BaAs3 (space group C2/m) was studied in r2SCAN+rVV10, where its unit cell volume equals 439.0 Å³ and its number of formula units Z equals 4.

Within PET-MAD-S 1.6 (machine-learned potential), SnTa2 (space group I4/mmm, no. 139) is found to have a unit cell volume (Z = 2) of 114.4 Å³ and a volume per atom of 19.07 Å³.

Within DFT-r2SCAN, AgYGe2Se4 (space group Fmm2, no. 42) is found to have a unit cell volume (Z = 4) of 759.4 Å³.

TaCo4Al5 (space group P4/mmm) was studied in PET-OMat-S (machine-learned potential), where its unit cell volume equals 126.1 Å³, its number of formula units Z equals 1 and its volume per atom equals 12.61 Å³.

Nb2Ti3C (space group I4/mmm, no. 139) was studied in DFT-r2SCAN, where its unit cell volume equals 184.1 Å³ and its number of atoms in the cell equals 12.

Within DFT-r2SCAN, Ti5In2Sn (space group I4/mmm) is found to have a unit cell volume (16 atoms) of 298.1 Å³ and a volume per atom of 18.63 Å³.

Within r2SCAN+U+rVV10, Mn3ZnF8 (space group C222, no. 21) is found to have a unit cell volume (24 atoms) of 338.6 Å³.

Tl3YLa2Se6 (space group C2/m, no. 12) was studied in DFT-PBEsol, where its unit cell volume (Z = 2) equals 714.7 Å³.

Within DFT-r2SCAN, Mo2Ru3Ir2Rh (space group Amm2) is found to have a unit cell volume of 225.3 Å³ and a number of atoms in the cell of 16.

Ta3WC4 (space group R-3m) was studied in PET-MAD-S 1.6 (machine-learned potential), where its unit cell volume (hexagonal axes, 24 atoms) equals 261.5 Å³.

Rh2Fe2Ba2SbAs3 (space group C2, no. 5) was studied in r2SCAN+rVV10, where its unit cell volume equals 424.7 Å³ and its number of formula units Z equals 2.

Within r2SCAN+rVV10, Ir3CoLa8 (space group R-3m, no. 166) is found to have a unit cell volume (hexagonal axes) of 1103 Å³ and a number of formula units Z of 3.

Within DFT-r2SCAN, Pd4Co (space group C2/m, no. 12) is found to have a unit cell volume of 142.5 Å³ and a number of formula units Z of 2.

Within DFT-r2SCAN, Y3Zn2Ga (space group C2/m) is found to have a unit cell volume of 272.4 Å³ and a number of atoms in the cell of 12.

Sc2Zn3O6 (space group R3m, no. 160) was studied in r2SCAN+rVV10, where its unit cell volume (hexagonal axes) equals 397.5 Å³, its number of atoms in the cell equals 33 and its volume per atom equals 12.05 Å³.

Cd4OS3 (space group Pmn2_1, no. 31) was studied in DFT-HSE06, where its unit cell volume (Z = 2) equals 367.4 Å³.

Within HSE12, CdCo2Si (space group Cmmm, no. 65) is found to have a unit cell volume of 97.67 Å³ and a number of atoms in the cell of 8.

Within DFT-r2SCAN, RuAlO4 (space group P2_1/c, no. 14) is found to have a unit cell volume of 117.5 Å³ and a number of formula units Z of 2.

Within r2SCAN+rVV10, MnVSb2 (space group P-3m1, no. 164) is found to have a unit cell volume (Z = 1) of 83.60 Å³.

AuCs3Br2 (space group I4/mmm, no. 139) was studied in PBEsol+D3, where its unit cell volume equals 518.3 Å³ and its number of atoms in the cell equals 12.

Al2MnCr (space group P4/mmm, no. 123) was studied in DFT-PBEsol, where its unit cell volume equals 51.62 Å³ and its number of formula units Z equals 1.

InGa2BAs3P (space group Cm) was studied in DFT-HSE06, where its unit cell volume (Z = 2) equals 336.4 Å³.

In4PAsSb2 (space group Aem2) was studied in SevenNet-0 (machine-learned potential), where its unit cell volume equals 1025 Å³ and its number of formula units Z equals 4.

Within DFT-PBEsol, Mo (molybdenum) (space group Fddd, no. 70) is found to have a unit cell volume of 124.9 Å³, a number of atoms in the cell of 8 and a volume per atom of 15.62 Å³.

Al8Ni7Co (space group Pmmm, no. 47) was studied in MACE-MPA-0 (machine-learned potential), where its unit cell volume (16 atoms) equals 191.3 Å³ and its volume per atom equals 11.96 Å³.

Within PET-MAD-S 1.6 (machine-learned potential), Mg3F2Br4 (space group I4/mmm, no. 139) is found to have a unit cell volume of 456.7 Å³ and a number of atoms in the cell of 18.

Zr4Mn3Ir (space group P2/m) was studied in DFT-r2SCAN, where its unit cell volume (8 atoms) equals 147.1 Å³ and its volume per atom equals 18.39 Å³.

Within PET-OMAD-S (machine-learned potential), AlCu2Pt (space group P2/m, no. 10) is found to have a unit cell volume (Z = 1) of 52.03 Å³.

Within GFN1-xTB (tight binding), Ge7C (space group P3m1) is found to have a unit cell volume (Z = 1) of 172.0 Å³.

Within DFT-r2SCAN, ZrAlF6 (space group P-1, no. 2) is found to have a unit cell volume of 108.3 Å³ and a number of atoms in the cell of 8.

Within r2SCANh, Nb5HfMg5BO21 (space group Cc, no. 9) is found to have a unit cell volume of 1704 Å³ and a number of atoms in the cell of 132.

Within MACE-MPA-0 (machine-learned potential), Al2Co2Si (space group P-3m1, no. 164) is found to have a unit cell volume (5 atoms) of 64.88 Å³.